[r²SCAN+rVV10] La7TcBr12 (R-3): n(Br 4p) per atom summed over filled states = 5.3, occupied Br 4p band centre relative to the VBM = -4.89 eV
[r²SCAN+rVV10] Ru(0001)/B-terminated ScB2(0001) (aluminium diboride structure) interface: work of separation = 5.90 J/m2, min(W_sep, 2γ_metal) = 5.90 J/m2, contact angle θ = 35 degrees, interfacial separation = 1.74 angstrom
[r²SCAN+U] LiBaNpF8 (P1): E_VBM − E_VBM(opposite spin) = 0.93 eV, opposite-spin conduction band edge above the CBM = 1.03 eV
[r2SCAN] HfTi2PtN (P4/mmm): unscreened Drude plasma energy = 3.45 eV, smallest principal Drude plasma energy ħω_p = 3.28 eV, lowest plasmon frequency = 11.07 eV, solar absorptance α_s (opaque) = 47 %, visible light transmission (VLT) through a 10 nm film = 26 %, spectral width of the hyperbolic regime = 0.00 eV